First-principles data

AgSr2 [Pnnm] (at 1 GPa) was studied in DFT (LDA), where its volume per atom equals 37.8 Å3/atom.
Within DFT-r2SCAN, Zn11PdSr [C2/m] is found to have a free-carrier plasma frequency of 5.50 eV, an rms Fermi velocity ⟨v_F²⟩^(1/2) of 7.21 ×10⁵ m/s, a product of electrical resistivity ρ and carrier mean free path λ of 12.7 ×10⁻¹⁶ Ω m², a lowest free-carrier plasma energy of 4.81 eV, a maximum Drude plasma frequency of 6.39 eV and a resistivity–mean free path product along the best axis of 10.3 ×10⁻¹⁶ Ω m².
Zn3Ag2Ba [P6/mmm] was studied in DFT-r2SCAN, where its ε_1 at 633 nm equals -13 and its imaginary part of the dielectric function at 633 nm equals 14.
Within DFT-r2SCAN, Pt4Cu3B3 [I-43d] is found to have a density of states at the Fermi level with spin-orbit coupling of 0.47 per eV per atom and an E_coh (SOC) of 5.27 eV per atom.